DFT results

compound  space group  theory  result
MnBa2O3  Immm  r2SCAN  conventional cell volume (Z = 2) 206.1 Å³; volume per atom 17.18 Å³
AlAg4Sc5  P4/mmm  PBEsol  unit-cell volume 193.1 Å³; number of formula units Z 1
MoVS3Se  P3m1  rVV10  unit cell volume 113.2 Å³; number of atoms in the cell 6
HgCd2Mg2SSe4  Pm  PBEsol  conventional cell volume 535.8 Å³; number of formula units Z 2
Cd3Au2Zn  P4/mmm  PBEsol  cell volume 108.7 Å³; number of formula units Z 1
B2Al2NP3  C2  PET-OMat-S (machine-learned potential)  unit cell volume 215.0 Å³; number of atoms in the cell 16
IrSr6Na2  Fm-3m  r2SCAN  cell volume 1704 Å³; number of atoms in the cell 36
Si3Ge  P-4m2  MACE-MPA-0 (machine-learned potential)  unit cell volume 84.27 Å³; number of formula units Z 1
ordered In0.5Ga0.5Sb  P3m1  PBE  volume of the conventional unit cell 132.3 Å³; number of atoms in the cell 4
V4Hf2CN5  P3m1  PET-MAD-S 1.6 (machine-learned potential)  unit cell volume (12 atoms) 116.5 Å³
CoMoV3Ti3  Fmmm  MACE-MPA-0 (machine-learned potential)  unit cell volume 910.6 Å³; number of atoms in the cell 64
Ag3CdPt  Cm  PET-OMat-S (machine-learned potential)  unit cell volume 177.8 Å³; number of atoms in the cell 10
GeSb2Te4  R-3m  rev-vdW-DF2  unit cell volume (hexagonal axes, 21 atoms) 654.2 Å³
Sn5PbO6  P4mm  HSE06  unit cell volume 225.6 Å³; number of formula units Z 1
NbMoCN  P63mc  PET-MAD-S 1.6 (machine-learned potential)  conventional cell volume (Z = 2) 86.06 Å³
Nb4P3N  R-3m  r²SCAN+rVV10  volume of the conventional unit cell (hexagonal axes) 353.0 Å³; number of atoms in the cell 24
KCmTe2  R-3m  r²SCAN+rVV10  cell volume (hexagonal axes) 433.4 Å³; number of atoms in the cell 12; volume per atom 36.12 Å³
CrF4  I41md  r2SCAN  unit cell volume 238.6 Å³; number of atoms in the cell 20
CrWV2N2  P4mm  PBEsol  volume of the unit cell 61.02 Å³; number of atoms in the cell 6
Cu2KGe  R-3m  r2SCAN  cell volume V (hexagonal axes, Z = 3) 270.4 Å³
Sb2Se2BrCl  Pm  LDA  volume of the unit cell 163.4 Å³; number of formula units Z 1
C14N2H6SeS  P1  r²SCAN+D3(BJ)  unit cell volume 272.6 Å³; number of atoms in the cell 24
HgSe7  P3121  r²SCAN+rVV10  cell volume (Z = 3) 638.2 Å³
Pt2Nb3TiTa2  C2  PBEsol  unit-cell volume 266.3 Å³; number of formula units Z 2
AlGa3P3As  Amm2  r²SCAN+D3(BJ)  volume of the conventional unit cell (16 atoms) 330.2 Å³
Co3Nb  Fmmm  PBEsol  cell volume 188.0 Å³; number of formula units Z 4
Ga3AlN4  P3m1  PBEsol  unit cell volume 89.11 Å³; number of formula units Z 1; volume per atom 11.14 Å³
P  Pm-3m  r²SCAN+D3(BJ)  unit cell volume (1 atom) 14.09 Å³; volume per atom 14.09 Å³
Al6GaInN8  P3m1  r2SCAN  cell volume V 178.1 Å³; number of formula units Z 1; volume per atom 11.13 Å³
PbSi2C3  I-4m2  PBE  cell volume V 154.1 Å³; number of atoms in the cell 12
ordered Si0.5Sn0.5  Imm2  PET-OMat-S (machine-learned potential)  unit-cell volume (8 atoms) 235.1 Å³
Sr4FeIrO8  Cmmm  r²SCAN+U  unit-cell volume (Z = 2) 387.2 Å³